Computed values

Calculations on LiAgBr4 (#15) with rev-vdW-DF2 yield a magnetization M of 0.00 Bohr magnetons per atom.
With r²SCAN, we obtain for Fe5O6F2 (Imm2) (remark: the magnetic order is undecided) a magnetization M of 1.08 Bohr magnetons per atom.
Calculations on TlIBr2 (#166) with r²SCAN+rVV10 yield a magnetization M of 0.00 Bohr magnetons per atom.
Calculations on Th(CN2)2 (I4/mmm) with r²SCAN+D4 yield a magnetization M of 0.00 Bohr magnetons per atom.
Calculations on CuGaGe2P4 (#82) with HSE06 yield a magnetization M of 0.00 Bohr magnetons per atom.
With r²SCAN+rVV10, we obtain for antiperovskite Ba3SnO (#221) a magnetization M of 0.00 Bohr magnetons per atom.
Calculations on CuHgSeBr (#51) with r²SCAN+D4 yield a magnetization M of 0.00 Bohr magnetons per atom.
Calculations on Tm4Nb2O11 (Cm) with PBE (remark: 4f moments left out) yield a magnetization M of 0.00 Bohr magnetons per atom.
Calculations on LiCo2CrO4 (P2/c) with r²SCAN+U yield a magnetization M of 1.12 Bohr magnetons per atom.
Calculations on MgIn2Si2O8 (#14) with r²SCAN yield a magnetization M of 0.00 Bohr magnetons per atom.
With r²SCAN, we obtain for K2SbO2(PO4) (#63) a magnetization M of 0.00 Bohr magnetons per atom.
Calculations on AcTc2Si2 (#139) with PBE yield a magnetization M of 0.00 Bohr magnetons per atom.
With r²SCAN, we obtain for RbTlPb2F6 (#38) a magnetization M of 0.00 Bohr magnetons per atom.
Calculations on Co3RhS8 (#148) with r²SCAN yield a magnetization M of 0.33 Bohr magnetons per atom.
With PBEsol, we obtain for ScRuSb (#216) a magnetization M of 0.00 Bohr magnetons per atom.
Calculations on RbCoO2 (P42/m) with r²SCAN+U yield a magnetization M of 0.20 Bohr magnetons per atom.